Computed values

1. Nb₂Cu (#69): DFT-PBEsol cell volume (12 atoms) 186.0 Å³
2. rhombohedral graphite (carbon) (#166): r2SCAN+rVV10 cell volume (hexagonal axes) 52.27 Å³, number of atoms in the cell 6
3. ScIn₃Ti₂Se₁₀ (#12): r2SCAN+rVV10 cell volume 780.2 Å³, number of formula units Z 2
4. ZrRuSn (#189): PET-OMat-S (machine-learned potential) cell volume (9 atoms) 171.6 Å³
5. Ca₄Ag₃Zn (#25): r2SCAN+rVV10 cell volume 209.5 Å³, number of formula units Z 1
6. Th5Be4Ga2Si5 (P-6m2): DFT-r2SCAN cell volume (Z = 2) 637.1 Å³
7. tetragonal barium peroxide (#139): DFT-HSE06 cell volume (Z = 2) 99.23 Å³
8. fcc nickel: DFT-PBE cell volume 43.53 Å³, number of atoms in the cell 4
9. ZrTi₂Ni₃Si₃ (#156): DFT-PBEsol cell volume (Z = 1) 131.8 Å³
10. lithium oxide (#225): SevenNet-0 (machine-learned potential) cell volume (12 atoms) 101.1 Å³
11. hafnium silicate (#65): DFT-PBEsol cell volume (12 atoms) 121.8 Å³, volume per atom 10.15 Å³
12. Ca₂La₃Ge₅ (#14): DFT-r2SCAN cell volume 1054 Å³, number of atoms in the cell 40
13. CaPt2GaSi (I4mm): AM05 cell volume (10 atoms) 174.8 Å³
14. InGaPSb (Pmm2): rev-vdW-DF2 cell volume 112.8 Å³, number of atoms in the cell 4
15. Pb₂SeTe (#156): DFT-r2SCAN cell volume (4 atoms) 160.2 Å³, volume per atom 40.06 Å³
16. LiGe (#141): DFT-r2SCAN cell volume 625.6 Å³, number of atoms in the cell 40, volume per atom 15.64 Å³
17. B2 YAu (#221): BLYP cell volume (2 atoms) 49.08 Å³, volume per atom 24.54 Å³
18. Mg₂Zn₄SeS₄Te (#143): DFT-PBEsol cell volume 266.1 Å³, number of atoms in the cell 12, volume per atom 22.17 Å³
19. Al2SeS (P-3m1): revPBE+D3(BJ) cell volume 179.1 Å³, number of formula units Z 2
20. rhenium trioxide (#123): MS1 cell volume 53.49 Å³, number of atoms in the cell 4
21. Ti4TaV3N4 (I4mm): DFT-PBEsol cell volume 269.5 Å³, number of formula units Z 2
22. V₃AsN (#63): DFT-r2SCAN cell volume 242.6 Å³, number of atoms in the cell 20
23. CuCo(PO4)2 (P21/m): r2SCAN+U cell volume (24 atoms) 285.4 Å³
24. In₂Ga₃ (#166): DFT-r2SCAN cell volume (hexagonal axes) 645.6 Å³, number of formula units Z 6, volume per atom 21.52 Å³